r2SCAN predicts that Mg3Fe9Cr4O24 (space group R3) has a net magnetic moment of 8.0 μB per formula unit.
r2SCAN predicts that Rb2UNpN4 (space group P2/m) has a net magnetic moment of 3.00 μB per formula unit.
r2SCAN predicts that SnMo5O8 (space group P21/c) has a net magnetic moment of 0.00 μB per formula unit.
r2SCAN gives LuRhPb (space group P-62m) a net magnetic moment of 0.00 μB per formula unit.
r2SCAN+rVV10 predicts that TaNi2Te2 (space group Pnma) has a net magnetic moment of 0.00 μB per formula unit.
r2SCAN predicts that BaLa2CrN4 (space group Cmcm) has a net magnetic moment of 0.00 μB per formula unit.
r2SCAN predicts that TmMgCu4 (space group F-43m) (remark: 4f moments left out) has a net magnetic moment of 0.00 μB per formula unit.
r2SCAN gives ZrTeO5 (space group P21/c) a net magnetic moment of 0.00 μB per formula unit.
r2SCAN gives Co4Rh5Pt (space group Amm2) a net magnetic moment of 12.62 μB per formula unit.
r2SCAN gives BaPtSi (space group P213) a net magnetic moment of 0.00 μB per formula unit.
r2SCAN gives C15 ZrCo2 (space group Fd-3m) a net magnetic moment of 2.02 μB per formula unit.
r2SCAN predicts that Cr(SeO3)2 (space group P-3) has a net magnetic moment of 0.00 μB per formula unit.
r2SCAN gives VPtAl (space group F-43m) a net magnetic moment of 0.00 μB per formula unit.
r2SCAN predicts that Y12Fe2Ni2GaPb (space group Immm) has a net magnetic moment of 0.00 μB per formula unit.
r2SCAN+rVV10 predicts that HOF (space group P212121) has a net magnetic moment of 0.00 μB per formula unit.
r2SCAN+rVV10 gives Gd2CI2 (space group P-3m1) (remark: the magnetic order is undecided) a net magnetic moment of 0.00 μB per formula unit.
PBEsol predicts that HfMn6Ge6 (space group P6/mmm) (remark: other calculations of this phase find no net moment) has a net magnetic moment of 11.20 μB per formula unit.
PBE gives FeIr3Ga2 (space group P-3m1) a net magnetic moment of 4.19 μB per formula unit.
r2SCAN+U predicts that Na4Fe3O8 (space group R-3m) (remark: the magnetic order is undecided) has a net magnetic moment of 12.0 μB per formula unit.
r2SCAN+rVV10 gives TlYO2Br2 (space group P21/m) a net magnetic moment of 0.00 μB per formula unit.
r2SCAN+rVV10 predicts that MnCoSb3 (space group Cmmm) (remark: another spin order may be lower) has a net magnetic moment of 3.99 μB per formula unit.
HSE06 gives AgCuGa2Se4 (space group I-42m) a net magnetic moment of 0.00 μB per formula unit.
r2SCAN predicts that Li2Mn3O4 (space group R-3m) has a net magnetic moment of 0.00 μB per formula unit.
r2SCAN predicts that Sr2PdAu (space group Amm2) has a net magnetic moment of 0.00 μB per formula unit.